Within r²SCAN+rVV10, CsCrUS₄ (space group P1̄) is found to have a CBM effective mass of 4.30 m_e.

Within r²SCAN+U, tetragonal perovskite potassium trifluoromanganate (space group I4/mcm) is found to have a CBM effective mass of 0.53 m_e.

Pd₂Te₃ (space group Cmcm) was studied in r²SCAN+rVV10, where its CBM effective mass equals 0.45 m_e.

C₃H₉NO₃S (space group P2₁2₁2₁) was studied in r²SCAN+rVV10, where its CBM effective mass equals 2.10 m_e.

Within r²SCAN+rVV10, Cs₃Sb₂Br₃Cl₆ (space group P3̄m1) is found to have a CBM effective mass of 0.83 m_e.

Within DFT (r2SCAN), BeCa₂O₃ (space group Imm2) is found to have a CBM effective mass of 1.00 m_e.

Within r²SCAN+U, PaV(PO4)2 (space group P-3m1) is found to have a CBM effective mass of 6.20 m_e.

Within r²SCAN+rVV10, Cs₆Br₂ClF₃ (space group C2/m) is found to have a CBM effective mass of 0.41 m_e.

Within DFT (r2SCAN), DyCuS₂ (space group Pnma) is found to have a CBM effective mass of 0.82 m_e.

Within DFT (r2SCAN), K₂Na₂ThO₄ (space group C2/m) is found to have a CBM effective mass of 0.67 m_e.

AuSe₆Cl₂ (space group P1̄) was studied in r²SCAN+rVV10, where its CBM effective mass equals 2.30 m_e.

Bi4CoFe3O12 (space group P1) was studied in r²SCAN+U, where its CBM effective mass equals 16.00 m_e.

K₃Sr₂OsO₆ (space group C2/m) was studied in DFT (r2SCAN), where its CBM effective mass equals 7.60 m_e.

Ba2Ca2SeSTe2 (space group P-1) (2 + 2 superlattice) was studied in DFT (PBEsol) (remark: doubtful), where its CBM effective mass equals 0.38 m_e.

Within MGGAC, B₇NP₆ (space group I4̄m2) is found to have a CBM effective mass of 0.35 m_e.

Within r²SCAN+rVV10, RbKAuSb (space group Ama2) is found to have a CBM effective mass of 0.41 m_e.

Sr₂MnTe₂F₂ (space group P4̄m2) was studied in DFT (r2SCAN), where its CBM effective mass equals 1.50 m_e.

RbScS₂O₈ (space group P3̄m1) was studied in DFT (PBEsol) (remark: doubtful), where its CBM effective mass equals 1.18 m_e.

Within r²SCAN+U, K2UCl6 (space group P-1) is found to have a CBM effective mass of 31.00 m_e.

Within DFT (r2SCAN), KAgAcScSe₄ (space group P2/m) (remark: doubtful) is found to have a CBM effective mass of 0.59 m_e.

Pu₂Zr₂O₇ (space group Fd3̄m) was studied in DFT (r2SCAN), where its CBM effective mass equals 9.50 m_e.

CrGeIrO₆ (space group P4₂nm) was studied in r²SCAN+U, where its CBM effective mass equals 0.92 m_e.

In₂PdClBr₃ (space group Amm2) was studied in BLYP, where its CBM effective mass equals 0.91 m_e.

BaAlPaO5 (space group C2/c) was studied in DFT (r2SCAN), where its CBM effective mass equals 31.00 m_e.